Simulation summary

When B$_2$FeMn (Amm2) is calculated with PBEsol+DMFT, the Sommerfeld constant is 67.56 mJ/(mol K²).
When glassy Zn$_{35.8}$In$_{11.3}$O$_{52.8}$ is calculated with r²SCAN+rVV10 (remark: a learned potential made the glass), the lattice vibrational entropy at 300 K is 2.83 k_B per atom and the zero-point energy (ZPE) is 57.6 meV/atom.
When TaCrIr6 (P4/mmm) is calculated with PBEsol+DMFT, the Sommerfeld constant is 30.528 mJ/(mol K²).
We ran DFT (r2SCAN) on Ca2ZrTiGe2O10 (P-1) and found that its heat capacity at 50 K and constant volume is 40 J/(mol K), its heat capacity at 100 K and constant volume is 123 J/(mol K), its heat capacity at 200 K and constant volume is 238 J/(mol K), its heat capacity at 298 K and constant volume is 299 J/(mol K), its heat capacity at 600 K and constant volume is 366 J/(mol K) and its heat capacity at 1000 K and constant volume is 387 J/(mol K).
When IrMn$_3$Ta$_2$ (R$\bar{3}$m) is calculated with DFT (r2SCAN), the E_above_hull is 28 meV/atom, the E$_{coh}$ is 5.75 eV atom⁻¹, the density of states at the Fermi level is 0.83 per eV per atom, the γ$_{bare}$ is 11.76 mJ/(mol K²), the crystallographic density D$_x$ is 13.48 g/cm³ and the energy of formation including the spin-orbit interaction is -0.312 eV atom⁻¹.
When AlCoMn$_2$Sc$_2$ (C2/m) is calculated with PBEsol+DMFT, the Sommerfeld constant is 47.532 mJ/(mol K²).
When amorphous Ge42Se58 is calculated with r²SCAN+rVV10 (remark: a learned potential made the glass), the lattice vibrational entropy at 300 K is 4.81 k_B per atom and the zero-point energy (ZPE) is 27.1 meV/atom.
We ran r²SCAN, quasi-harmonic to first order, at constant pressure, with the electrons' part, if any on A15 Mo3Os (Pm-3n) and found that its constant-pressure heat capacity C$_p$ at 300 K computed with the r2SCAN functional is 98.4 J/(mol K).
When amorphous Ga68In32 oxide is calculated with r²SCAN+rVV10 (remark: a learned potential made the glass), the lattice vibrational entropy at 300 K is 2.43 k_B per atom and the zero-point energy (ZPE) is 67.8 meV/atom.
As measured, Pd5Sb2 (stibiopalladinite, P63cm) has a density of 10.8 g/cm³ (calculated from X-ray cell). We ran DFT (r2SCAN) on Pd$_5$Sb$_2$ (C2/m) and found that its E_above_hull is 16 meV/atom, its E$_{coh}$ is 4.09 eV atom⁻¹, its density of states at the Fermi level is 0.42 per eV per atom, its γ$_{bare}$ is 7.00 mJ/(mol K²), its crystallographic density D$_x$ is 10.83 g/cm³ and its energy of formation including the spin-orbit interaction is -0.424 eV atom⁻¹.
When Ba$_8$Cu$_2$Ni (C2/m) is calculated with r²SCAN+rVV10, the E_above_hull is 67 meV/atom, the E$_{coh}$ is 2.76 eV atom⁻¹, the density of states at the Fermi level is 0.73 per eV per atom, the γ$_{bare}$ is 19.0 mJ/(mol K²) and the crystallographic density D$_x$ is 4.04 g/cm³.
We ran DFT (r2SCAN) on AlB$_6$Cr$_2$ (P6/mmm) and found that its E_above_hull is 24 meV/atom, its E$_{coh}$ is 5.55 eV atom⁻¹, its density of states at the Fermi level is 0.19 per eV per atom, its γ$_{bare}$ is 3.96 mJ/(mol K²) and its crystallographic density D$_x$ is 4.58 g/cm³.
We ran PET-OMAD-S (machine-learned potential) on GePdTi (Pnma) and found that its wavenumber of the lowest-lying optical phonon at the Brillouin zone centre (negative if imaginary) is 89.32 cm⁻¹, its average linear thermal expansion coefficient at 300 K is 10.21 ppm/°C, its macroscopic Grüneisen parameter at 300 K is 1.882, its Cp (300 K) is 70.86 J/(mol K) and its S at 298.15 K is 91.23 J/(mol K).
When In$_3$N$_2$Y$_7$ (I4/mmm) is calculated with r²SCAN, harmonic, the r2SCAN first phonon gap ω$_{top}$/ω$_{bottom}$ (no gap = 1) is 1.14, the r2SCAN ZPE is 32.1 meV/atom, the r2SCAN vibrational entropy at 298 K is 415 J/(mol K) and the harmonic vibrational heat capacity per unit volume at 298 K calculated with r2SCAN is 1.59 MJ/(m³·K).
When Ti5Al11 (P4mm) is calculated with DFT (r2SCAN), the E_above_hull is 17 meV/atom, the E$_{coh}$ is 4.38 eV atom⁻¹, the density of states at the Fermi level is 0.39 per eV per atom, the γ$_{bare}$ is 14.6 mJ/(mol K²) and the crystallographic density D$_x$ is 3.55 g/cm³.
When FeLaSi$_2$ (Pnma) is calculated with DFT (r2SCAN), the E_above_hull is 35 meV/atom, the E$_{coh}$ is 5.03 eV atom⁻¹, the density of states at the Fermi level is 0.48 per eV per atom, the γ$_{bare}$ is 4.52 mJ/(mol K²) and the crystallographic density D$_x$ is 5.57 g/cm³.
When CoFe$_3$Mn (Imm2) is calculated with PBEsol+DMFT, the Sommerfeld constant is 38.130 mJ/(mol K²).
We ran DFT (r2SCAN) on Al$_2$Ta (Cmcm) and found that its E_above_hull is 63 meV/atom, its E$_{coh}$ is 5.34 eV atom⁻¹, its density of states at the Fermi level is 0.28 per eV per atom, its γ$_{bare}$ is 1.98 mJ/(mol K²), its crystallographic density D$_x$ is 8.04 g/cm³ and its energy of formation including the spin-orbit interaction is -0.294 eV atom⁻¹.
We ran PET-OMAD-S (machine-learned potential) on CuIn3P2Se2 (P-4m2) and found that its wavenumber of the lowest-lying optical phonon at the Brillouin zone centre (negative if imaginary) is 48.69 cm⁻¹, its average linear thermal expansion coefficient at 300 K is 6.132 ppm/°C, its macroscopic Grüneisen parameter at 300 K is 0.731, its Cp (300 K) is 186.80 J/(mol K) and its S at 298.15 K is 288.80 J/(mol K).
When CaRh$_6$Sb$_3$Si (P$\bar{6}$m2) is calculated with DFT (r2SCAN), the E_above_hull is 0.0 meV/atom, the E$_{coh}$ is 4.99 eV atom⁻¹, the density of states at the Fermi level is 0.38 per eV per atom, the γ$_{bare}$ is 9.8 mJ/(mol K²), the crystallographic density D$_x$ is 9.30 g/cm³ and the energy of formation including the spin-orbit interaction is -0.707 eV atom⁻¹.
We ran DFT (r2SCAN) on Co$_2$Ga$_2$Ge (P$\bar{3}$m1) and found that its E_above_hull is 16 meV/atom, its E$_{coh}$ is 3.95 eV atom⁻¹, its density of states at the Fermi level is 0.61 per eV per atom, its γ$_{bare}$ is 7.20 mJ/(mol K²) and its crystallographic density D$_x$ is 8.25 g/cm³.
When Au$_3$Ca$_2$Y (Cmmm) is calculated with DFT (r2SCAN), the E_above_hull is 29 meV/atom, the E$_{coh}$ is 3.95 eV atom⁻¹, the density of states at the Fermi level is 0.58 per eV per atom, the γ$_{bare}$ is 8.22 mJ/(mol K²), the crystallographic density D$_x$ is 9.04 g/cm³ and the energy of formation including the spin-orbit interaction is -0.874 eV atom⁻¹.
We ran self-consistent phonons (a learned potential corrected by r²SCAN, on DFT's structure as the potential relaxed it when warm) on ReB2-type RuB2 (P63/mmc) (temperature: 300) and found that its SCPH vibrational entropy S$_{vib}$ at 300 K (r2SCAN-corrected potential) is 38.1 J/(mol K), its onset temperature of phonon stability (SCPH, ML potential corrected to r²SCAN) is 0.0 K and its anharmonicity measure σ^A at 300 K without zero-point motion (SCPH, r2SCAN-corrected potential) is 0.15.
In experiments on HKO (P21/m), the heat capacity is 64.9 J/(mol K) (298 K). We ran DFT (r2SCAN) on HKO (P2$_1$/c) and found that its heat capacity at 50 K and constant volume is 14.7 J/(mol K), its heat capacity at 100 K and constant volume is 32.7 J/(mol K), its heat capacity at 200 K and constant volume is 45.6 J/(mol K), its heat capacity at 298 K and constant volume is 51.9 J/(mol K), its heat capacity at 600 K and constant volume is 61.2 J/(mol K) and its heat capacity at 1000 K and constant volume is 65.7 J/(mol K).
We ran DFT (r2SCAN) on Cu$_4$Ge$_4$Y$_3$ (Immm) and found that its E_above_hull is 0.0 meV/atom, its E$_{coh}$ is 4.64 eV atom⁻¹, its density of states at the Fermi level is 0.19 per eV per atom, its γ$_{bare}$ is 5.1 mJ/(mol K²) and its crystallographic density D$_x$ is 7.00 g/cm³.
We ran DFT (r2SCAN) on Ta2Rh3Ir3 (Pmmm) and found that its E_above_hull is 0.0 meV/atom, its E$_{coh}$ is 7.41 eV atom⁻¹, its density of states at the Fermi level is 0.36 per eV per atom, its γ$_{bare}$ is 6.72 mJ/(mol K²), its crystallographic density D$_x$ is 17.71 g/cm³ and its energy of formation including the spin-orbit interaction is -0.708 eV atom⁻¹.
When Fe$_4$GaIr (P4/mmm) is calculated with DFT (r2SCAN), the E_above_hull is 79 meV/atom, the E$_{coh}$ is 4.88 eV atom⁻¹, the density of states at the Fermi level is 0.46 per eV per atom, the γ$_{bare}$ is 6.48 mJ/(mol K²), the crystallographic density D$_x$ is 10.67 g/cm³ and the energy of formation including the spin-orbit interaction is -0.113 eV atom⁻¹.
We ran DFT (r2SCAN) on Ga$_{11}$LaPd (C2/m) and found that its E_above_hull is 143 meV/atom, its E$_{coh}$ is 3.23 eV atom⁻¹, its density of states at the Fermi level is 0.35 per eV per atom, its γ$_{bare}$ is 10.8 mJ/(mol K²) and its crystallographic density D$_x$ is 7.04 g/cm³.
We ran DFT (r2SCAN) on Co$_5$FeMn$_6$ (Immm) and found that its E_above_hull is 132 meV/atom, its E$_{coh}$ is 4.06 eV atom⁻¹, its density of states at the Fermi level is 0.56 per eV per atom, its γ$_{bare}$ is 15.8 mJ/(mol K²) and its crystallographic density D$_x$ is 7.94 g/cm³.
We ran DFT (r2SCAN) on GeOPtSc$_4$ (Cmcm) and found that its E_above_hull is 84 meV/atom, its E$_{coh}$ is 5.70 eV atom⁻¹, its density of states at the Fermi level is 0.32 per eV per atom, its γ$_{bare}$ is 5.39 mJ/(mol K²), its crystallographic density D$_x$ is 6.15 g/cm³ and its energy of formation including the spin-orbit interaction is -1.624 eV atom⁻¹.
We ran DFT (r2SCAN) on Au$_9$In$_4$ with Ag substituted for 11 of the 36 Au atoms and found that its volume change on formation from the elements is -6.28 %, its ΔH$_f$ is -0.1686 eV/atom and its formation energy relative to competing phases is -0.0019 eV/atom.
When Sr6As2NS (P21/c) is calculated with r²SCAN+rVV10, the E_above_hull is 77 meV/atom, the E$_{coh}$ is 3.90 eV atom⁻¹, the density of states at the Fermi level is 0.27 per eV per atom, the γ$_{bare}$ is 6.4 mJ/(mol K²) and the crystallographic density D$_x$ is 4.12 g/cm³.